Simulation summary

Task: estimate the PBE+U result for SrCo3O4 (space group #1).
Answer: cell volume (Z = 2) 196.2 Å³

Q: What does r2SCAN+rVV10 give for K2ZnS2 (space group Ibam)?
A: The cell volume V is 512.4 Å³ and the number of formula units Z is 4.

Task: estimate the r²SCAN result for Ca2Cu5N3 (space group #38).
Answer: volume of the conventional unit cell (Z = 2) 305.6 Å³

Q: What does r2SCAN+rVV10 give for TlIn7N8 (space group #156)?
A: The unit cell volume is 251.0 Å³ and the number of atoms in the cell is 16.